We ran r2SCAN on interstitial P in ScPd15Cu4 [P4/mmm] and found that its binding energy for single-P insertion is 0.72 eV, its relaxation volume of one P interstitial is 21.5 Å3 and its P-induced change in net cell magnetic moment (one atom added) is 0.00 μB.